{"formula": "Ga3AlSb3N", "sg": "Pmm2", "xc": "WC", "formation energy per atom [eV/atom]": -0.1}
{"formula": "rock-salt TiN", "sg": "Fm-3m", "xc": "r2SCAN meta-GGA", "formation energy per atom [eV/atom]": -1.9, "measured": "formation enthalpy -336 kJ/mol, or -1.74 eV/atom (NaCl type, 298 K)"}
{"formula": "Ti3Mo2", "sg": "I4/mmm", "xc": "PET-OMAD-S (machine-learned potential)", "formation energy per atom [eV/atom]": -0.1}
{"formula": "La3Mo14O30", "sg": "P1", "xc": "r2SCAN+U", "formation energy per atom [eV/atom]": -2.3}
{"formula": "cubic LuH2", "xc": "optB88-vdW", "formation energy per atom [eV/atom]": -0.7, "measured": "formation enthalpy -208 kJ/mol"}
{"formula": "Y2C3N6", "sg": "C2/m", "xc": "vdW-DF3-opt1", "remark": "doubtful: it includes the strain energy of another functional's geometry", "formation energy per atom [eV/atom]": -0.9}
{"formula": "TiNi2Pt", "sg": "P4/mmm", "xc": "DFT-LDA", "remark": "doubtful: it includes the strain energy of another functional's geometry", "formation energy per atom [eV/atom]": -0.7}
{"formula": "WMo2Cr", "sg": "F-43m", "xc": "BEEF-vdW", "formation energy per atom [eV/atom]": 0.1}
{"formula": "Au4In2Ge", "sg": "P-1", "xc": "r2SCAN meta-GGA", "formation energy per atom [eV/atom]": -0.1}
{"formula": "Ba4SrO5", "sg": "I4/m", "xc": "DFT (PBEsol)", "formation energy per atom [eV/atom]": -2.6}
{"formula": "TlSi17Sb", "sg": "P3m1", "xc": "r2SCAN meta-GGA", "formation energy per atom [eV/atom]": 0.0}
{"formula": "Ta10PdPt", "sg": "C2/m", "xc": "rSCAN", "remark": "doubtful: it includes the strain energy of another functional's geometry", "formation energy per atom [eV/atom]": -0.2}